1. NASICON-type Li3Fe2(PO4)3, at a temperature of 600 K: r2SCAN+U phonon frequency at 50% of cumulative κ_lat (grain size 100 nm) 69 cm⁻¹, phonon frequency at 90% of cumulative κ_lat (grain size 100 nm) 218 cm⁻¹
2. gadolinium tungsten oxide (Gd2W2O9) (P21/c, monoclinic), at a temperature of 300 K: r²SCAN phonon frequency at 50% of cumulative κ_lat (grain size 100 nm) 53 cm⁻¹, phonon frequency at 90% of cumulative κ_lat (grain size 100 nm) 228 cm⁻¹
3. platinum indium oxide (PtIn8O8) (Fm-3m, cubic), at a temperature of 600 K: r²SCAN phonon frequency at 50% of cumulative κ_lat (grain size 100 nm) 58 cm⁻¹, phonon frequency at 90% of cumulative κ_lat (grain size 100 nm) 133 cm⁻¹
4. rubidium gold sulfide (RbAu3S2) (P-3m1, trigonal), at a temperature of 300 K: r2SCAN+rVV10 phonon frequency at 50% of cumulative κ_lat (grain size 100 nm) 24 cm⁻¹, phonon frequency at 90% of cumulative κ_lat (grain size 100 nm) 69 cm⁻¹
5. silver cadmium gallium sulfide (AgCd2GaS4) (I-42m, tetragonal), at a temperature of 300 K: r²SCAN phonon frequency at 50% of cumulative κ_lat (grain size 100 nm) 35 cm⁻¹, phonon frequency at 90% of cumulative κ_lat (grain size 100 nm) 98 cm⁻¹
6. manganese zirconium tin oxide (MnZrSnO6) (P42nm, tetragonal), at a temperature of 300 K: r2SCAN+U phonon frequency at 50% of cumulative κ_lat (grain size 100 nm) 112 cm⁻¹, phonon frequency at 90% of cumulative κ_lat (grain size 100 nm) 256 cm⁻¹
7. GeO2 (Ama2, orthorhombic), at a temperature of 300 K: r²SCAN phonon frequency at 50% of cumulative κ_lat (grain size 100 nm) 77 cm⁻¹
8. barium copper aluminum fluoride (Ba2Cu2AlF12) (P-1, triclinic), at a temperature of 300 K: r²SCAN phonon frequency at 50% of cumulative κ_lat (grain size 100 nm) 53 cm⁻¹, phonon frequency at 90% of cumulative κ_lat (grain size 100 nm) 220 cm⁻¹